PBEsol predicts that Be3MgSe4 (space group P-43m) has a volume of the conventional unit cell (Z = 1) of 152.8 Å³ and a volume per atom of 19.10 Å³.

MACE-MPA-0 (machine-learned potential) gives MgCr4 (space group P-1) a volume of the conventional unit cell (Z = 1) of 65.31 Å³.